According to r²SCAN+rVV10, Fe2Bi4O9 [No. 5] has a volume of 15 A^3/atom.

At the optB88-vdW level, Hg2ZnMgTe4 [No. 121] shows a volume of 34 A^3/atom.